Q: What does SevenNet-l3i5 (machine-learned potential) give for Pb2HfTiO6 [Amm2]?
A: The cell volume V is 278.8 Å³ and the number of formula units Z is 2.

Task: estimate the r2SCAN result for Rh$_4$Pd$_2$Be$_5$ [No. 139].
Answer: unit cell volume (22 atoms) 243.1 Å³

Task: estimate the SevenNet-0 (machine-learned potential) result for TiNb$_2$Al$_9$ [No. 12].
Answer: unit-cell volume (Z = 2) 384.1 Å³ and volume per atom 16.01 Å³

Q: What does r2SCAN give for Y$_4$P$_3$ [No. 166]?
A: The unit cell volume (hexagonal axes, Z = 3) is 528.8 Å³ and the volume per atom is 25.18 Å³.